Simulation summary

formula, space group, method, result
tetragonal Ag5Ni4, I4/mmm, PBEsol, unit-cell volume (18 atoms) 249.2 Å³
orthorhombic rubidium tetrafluoroberyllate (Rb2BeF4), Pnma, r2SCAN+rVV10, unit-cell volume 444.9 Å³; number of atoms in the cell 28
GeSi2O6, C2, rigid-ion Morse (force field), unit-cell volume (Z = 2) 247.4 Å³
cubic Pt2MnGa, Fm-3m, PET-OMat-S (machine-learned potential), unit-cell volume (16 atoms) 240.5 Å³
tetragonal TaCoPtZn, I-4m2, optB86b-vdW, unit-cell volume (8 atoms) 112.3 Å³
marcasite-type ruthenium diantimonide, Pnnm, HSE06, unit-cell volume (6 atoms) 126.1 Å³; volume per atom 21.01 Å³
tetragonal Cs2Pt2Bi2I, I4/mmm, r2SCAN+rVV10, unit-cell volume (14 atoms) 502.3 Å³
monoclinic Cd2SeS, Cm, PBEsol+D3, unit-cell volume 619.6 Å³; number of formula units Z 6
tetragonal rutile stannic oxide, -, PBE, unit-cell volume (Z = 2) 75.48 Å³; volume per atom 12.58 Å³
SrYAgSSe2, Cmcm, PBEsol, unit-cell volume 565.1 Å³; number of atoms in the cell 24; volume per atom 23.55 Å³
orthorhombic AuZn5, Cmmm, r2SCAN, unit-cell volume 175.6 Å³; number of atoms in the cell 12
BaRhO3, P63/mmc, r2SCAN, unit-cell volume (Z = 2) 143.1 Å³
monoclinic CsCdInTe3, C2/c, B3LYP, unit-cell volume 4233 Å³; number of formula units Z 16; volume per atom 44.09 Å³
rhombohedral GaInPSb, R3m, LAK, unit-cell volume (hexagonal axes) 343.8 Å³; number of formula units Z 3
Mg3Zn5O8, P3m1, PBEsol, unit-cell volume 189.1 Å³; number of formula units Z 1
tetragonal B2Al3N4P, I-4m2, r2SCAN, unit-cell volume 195.5 Å³; number of atoms in the cell 20
tetragonal UCuAs2, P4/nmm, MACE-MPA-0 (machine-learned potential), unit-cell volume (Z = 2) 149.7 Å³
normal spinel zinc orthostannate, -, PW91, unit-cell volume 672.4 Å³; number of formula units Z 8; volume per atom 12.01 Å³
monoclinic Na2Ti5O10, P2/m, r2SCAN, unit-cell volume 191.8 Å³; number of formula units Z 1
orthorhombic CdBe3S3Se, Pmm2, HSE06, unit-cell volume 139.0 Å³; number of formula units Z 1
B2 CaHg, -, PBEsol, unit-cell volume 51.53 Å³; number of formula units Z 1; volume per atom 25.76 Å³
tetragonal LaNi2Ga2, I4/mmm, PET-OMat-S (machine-learned potential), unit-cell volume 178.4 Å³; number of formula units Z 2; volume per atom 17.84 Å³
triclinic ScTeI7, P-1, r2SCAN+rVV10, unit-cell volume (18 atoms) 718.6 Å³; volume per atom 39.92 Å³
orthorhombic MgZn2Te3, Cmc21, PBEsol, unit-cell volume 712.1 Å³; number of atoms in the cell 24
trigonal NbW2S2Se4, P3m1, rev-vdW-DF2, unit-cell volume 185.7 Å³; number of formula units Z 1; volume per atom 20.64 Å³
monoclinic TiVNi2SiGe3, C2/m, r2SCAN, unit-cell volume (Z = 2) 212.8 Å³
hexagonal MgNi6As4, P-6m2, r2SCAN, unit-cell volume 146.5 Å³; number of formula units Z 1; volume per atom 13.32 Å³
monoclinic PbCd4S3Se2, C2/m, r2SCAN, unit-cell volume (Z = 2) 451.0 Å³
tetragonal In3Al2Sb5, I-4m2, rev-vdW-DF2, unit-cell volume 665.0 Å³; number of formula units Z 2; volume per atom 33.25 Å³
cubic Ba2LuSbO6, Fm-3m, HSE06, unit-cell volume (40 atoms) 584.0 Å³
orthorhombic TaW3, Immm, SevenNet-l3i5 (machine-learned potential), unit-cell volume 131.7 Å³; number of formula units Z 2
orthorhombic CaGeCrO4, Pnma, PBE+U, unit-cell volume (28 atoms) 388.6 Å³; volume per atom 13.88 Å³